Calculated properties

## ReFeIr₂ (P4/mmm, #123)
r²SCAN results
cell volume: 55.56 Å³
number of formula units Z: 1

## K₂CuBi (Cmcm, #63)
r2SCAN+rVV10 results
volume of the conventional unit cell (16 atoms): 530.2 Å³

## kagome FeSn (P6/mmm)
SevenNet-l3i5 (machine-learned potential) results
remark: not the ground state
volume of the conventional unit cell: 108.2 Å³
number of formula units Z: 3

## ScSb₃Se₄TeS (Pm, #6)
rev-vdW-DF2 results
unit cell volume: 272.3 Å³
number of atoms in the cell: 10

## cubic CaTiO3 (Pm-3m)
GGA-PBE results
unit-cell volume: 58.51 Å³
number of atoms in the cell: 5
volume per atom: 11.70 Å³

## SnSiO₄ (P2, #3)
revPBE+D3(BJ) results
cell volume V: 255.2 Å³
number of formula units Z: 3

## SbSBr (Pnma, #62)
PET-MAD-S 1.6+D3(BJ) (machine-learned potential) results
cell volume (Z = 4): 322.7 Å³

## BaSrAs6 (Cm)
r2SCAN+rVV10 results
cell volume V: 420.2 Å³
number of formula units Z: 2

## Ba₂CuO₂Se (P4/mmm, #123)
r²SCAN results
volume of the conventional unit cell (6 atoms): 120.7 Å³
volume per atom: 20.12 Å³

## Mo₄GaGeC₂ (P6̄m2, #187)
GGA-PBEsol results
volume of the unit cell (8 atoms): 104.3 Å³
volume per atom: 13.04 Å³

## ordered GaP₀.₆As₀.₄ (I4̄m2, #119)
PET-OMat-S (machine-learned potential) results
cell volume (20 atoms): 439.8 Å³

## K₃La₂V₃O₁₂ (C2/c, #15)
r²SCAN results
cell volume: 1277 Å³
number of formula units Z: 4

## TaV₂C₂ (Cmc2₁, #36)
r²SCAN results
cell volume (Z = 4): 213.4 Å³

## Zn₂In₂S₅ (R3m, #160)
r2SCAN0 results
volume of the conventional unit cell (hexagonal axes, 27 atoms): 592.6 Å³

## Rb₃RhClF₅ (Cm, #8)
r²SCAN results
volume of the unit cell: 472.7 Å³
number of formula units Z: 2

## Sc2MgN (P63/mmc)
r²SCAN results
volume of the unit cell (Z = 2): 142.6 Å³
volume per atom: 17.83 Å³

## PbHo₂S₄ (Pnma, #62)
r²SCAN results
unit cell volume (Z = 4): 682.4 Å³
volume per atom: 24.37 Å³

## GeZrO4 (R-3m)
GGA-PBEsol results
cell volume V (hexagonal axes): 180.6 Å³
number of atoms in the cell: 18
volume per atom: 10.03 Å³

## Ta₅W (Cmmm, #65)
r²SCAN results
unit cell volume: 211.6 Å³
number of formula units Z: 2
volume per atom: 17.64 Å³

## Sr2Ca2Mg2P2BiSb (Cm)
r2SCAN+D3(BJ)-ATM+SOC results
cell volume V: 570.5 Å³
number of atoms in the cell: 20

## defect chalcopyrite HgIn₂Se₄
LDA results
unit cell volume (14 atoms): 377.3 Å³
volume per atom: 26.95 Å³

## Sb₄Se₄TeS (P2/m, #10)
rVV10 results
volume of the unit cell: 286.2 Å³
number of atoms in the cell: 10

## Nb₂C (P3̄m1, #164)
r²SCAN results
volume of the conventional unit cell: 42.36 Å³
number of formula units Z: 1
volume per atom: 14.12 Å³

## Cd4SeSPo2 (Aem2)
r²SCAN results
unit cell volume (32 atoms): 1032 Å³

## In₂Al₅GaSb₂As₆ (Fmm2, #42)
mBEEF results
unit-cell volume (64 atoms): 1645 Å³

## SnPtS₂Te₂ (P3m1, #156)
HSE06+D3(BJ) results
volume of the conventional unit cell: 140.1 Å³
number of atoms in the cell: 6
volume per atom: 23.35 Å³

## KLaS₂ (R3̄m, #166)
PET-OMat-S (machine-learned potential) results
volume of the unit cell (hexagonal axes): 353.4 Å³
number of atoms in the cell: 12
volume per atom: 29.45 Å³

## Mn2FeCo (P4/mmm)
r²SCAN results
unit cell volume (4 atoms): 48.48 Å³

## BaSrO₂ (Pmmn, #59)
r²SCAN results
cell volume: 153.6 Å³
number of formula units Z: 2
volume per atom: 19.20 Å³

## TiVSi₄ (Amm2, #38)
GGA-PBEsol results
unit cell volume: 159.5 Å³
number of formula units Z: 2

## MgPtPd₂ (P4/mmm, #123)
GGA-PBEsol results
conventional cell volume (4 atoms): 59.62 Å³

## CdMg7S5Se3 (P3m1)
N12 results
volume of the conventional unit cell: 377.3 Å³
number of formula units Z: 1
volume per atom: 23.58 Å³